Calculations on Ni$_2$YLa (space group Pmc2$_1$) with r²SCAN yield a formation energy of -0.30 eV per atom.